Simulation summary

| crystal | symmetry | functional | result |
|---|---|---|---|
| ZnB2Se4 | I-4 | r2SCAN meta-GGA | electronic permittivity 7.18; lowest optical vibration at Γ 105 cm⁻¹; highest vibration at Γ, with the longitudinal shift 616 cm⁻¹; polar coupling factor 1/ε∞ − 1/ε0 0.0283 |
| NaNi2S3 | P-3m1 | r2SCAN meta-GGA | electronic permittivity 13.47; lowest optical vibration at Γ 56 cm⁻¹; highest vibration at Γ, with the longitudinal shift 386 cm⁻¹ |